La3CuSiSe7 [P63], Mg on La's site, in the growth that favours it most / r2SCAN+rVV10 with HSE06 band edges (remark: further charges may be stable) / formation energy with the Fermi level at midgap 0.74 eV
CdSiAsP [I212121, No. 24], point defect P(As), in the growth that favours it most / r2SCAN with HSE06 band edges / formation energy with the Fermi level at midgap -0.04 eV
CaAlO(BO3) [Ccc2, No. 37], point defect Si(B), in the growth that favours it most / r2SCAN with HSE06 band edges (remark: further charges may be stable) / formation energy with the Fermi level at midgap 0.64 eV
BaYCuTe3 [Cmcm, No. 63], point defect Fe(Cu), in the growth that favours it most / r2SCAN+rVV10 with HSE06 band edges / formation energy with the Fermi level at midgap 0.64 eV
SrMg2N2 [P-3m1, No. 164], point defect Li(Mg), in the growth that favours it most / r2SCAN with HSE06 band edges (remark: further charges may be stable) / formation energy with the Fermi level at midgap 0.54 eV
Sc2TeSe2 [Immm, No. 71], point defect F(Se), in the growth that favours it most / r2SCAN+rVV10 with HSE06 band edges / formation energy with the Fermi level at midgap 0.93 eV
Pb(OH)Cl (lead hydroxychloride) [C2/m, No. 12], point defect C(O), in the growth that favours it most / r2SCAN+rVV10 with HSE06 band edges / formation energy with the Fermi level at midgap 5.47 eV
Au2O3 [Fdd2], interstitial H, in equilibrium with the phases into which the crystal would decompose / r2SCAN with HSE06 band edges (remark: further charges may be stable) / formation energy with the Fermi level at midgap 0.46 eV
α-tin monoxide, point defect O(i), in the growth that favours it most / r2SCAN+rVV10 with HSE06 band edges (remark: further charges may be stable) / formation energy with the Fermi level at midgap 1.17 eV
BaS3 (barium trisulfide) [P-421m, No. 113], point defect Se(S), site 2c at 0 0.5 0.21, in the growth that favours it most / r2SCAN+rVV10 with HSE06 band edges (remark: further charges may be stable) / formation energy with the Fermi level at midgap 0.10 eV
Mg2SiO4 (magnesium orthosilicate) [Cmc21, No. 36], point defect Al(Si), in the growth that favours it most / r2SCAN with HSE06 band edges (remark: further charges may be stable) / formation energy with the Fermi level at midgap -1.46 eV
RhSF [P3m1, No. 156], point defect P(S), in the growth that favours it most / r2SCAN+rVV10 with HSE06 band edges / formation energy with the Fermi level at midgap 4.32 eV
ZnAs2O4 (zinc metaarsenite) [P21/c, No. 14], point defect Ge(As), site 4e at 0.01 0.73 0.09, in the growth that favours it most / r2SCAN+rVV10 with HSE06 band edges / formation energy with the Fermi level at midgap 1.64 eV
GeS2 (germanium disulfide) [I-42d, No. 122], point defect Co(Ge), in the growth that favours it most / r2SCAN with HSE06 band edges / formation energy with the Fermi level at midgap 1.27 eV
GaPSeS3 [P1, No. 1], point defect Mg(Ga), in the growth that favours it most / r2SCAN with HSE06 band edges (remark: further charges may be stable) / formation energy with the Fermi level at midgap 0.63 eV
InO (indium monoxide) [I4/mmm, No. 139], point defect S(O), in the growth that favours it most / r2SCAN with HSE06 band edges / formation energy with the Fermi level at midgap 1.65 eV
GaAl2Sb3 [Cc], Ga vacancy, in the growth that favours it most / r2SCAN+rVV10 with HSE06 band edges (remark: further charges may be stable) / formation energy with the Fermi level at midgap 1.80 eV
Ca5Ga6O14 [Cmc21, No. 36], point defect N(O), site 8b at 0.13 0.12 0.38, in the growth that favours it most / r2SCAN with HSE06 band edges (remark: further charges may be stable) / formation energy with the Fermi level at midgap 2.31 eV
AcCl3 (actinium chloride) [P63/m, No. 176], point defect Li(i), in the growth that favours it most / r2SCAN+rVV10 with HSE06 band edges (remark: further charges may be stable) / formation energy with the Fermi level at midgap -1.75 eV
Al7BN8 [Cm, No. 8], point defect C(i), in the growth that favours it most / r2SCAN with HSE06 band edges / formation energy with the Fermi level at midgap 4.16 eV
orthorhombic perovskite lead zirconate [Pbam, No. 55], point defect F(O), site 4g at 0.2 0.9 0, in the growth that favours it most / r2SCAN with HSE06 band edges (remark: further charges may be stable) / formation energy with the Fermi level at midgap 0.05 eV
marcasite-type ruthenium diphosphide [Pnnm, No. 58], point defect Se(P), in the growth that favours it most / r2SCAN with HSE06 band edges (remark: further charges may be stable) / formation energy with the Fermi level at midgap 0.35 eV
Mg4ZnSe5 [R3m, No. 160], point defect Li(Mg), site 3a at 0 0 0.2, in the growth that favours it most / r2SCAN+rVV10 with HSE06 band edges (remark: further charges may be stable) / formation energy with the Fermi level at midgap 0.26 eV
Ca2CuZn2P3 [P63/mmc], La on Ca's site, in the growth that favours it most / r2SCAN with HSE06 band edges / formation energy with the Fermi level at midgap 0.67 eV